Computed values

With DFT (PBEsol), we obtain for Mg2Co3Pt3C2 (space group P-4m2) a cell volume V of 124.6 Å³ and a number of atoms in the cell of 10.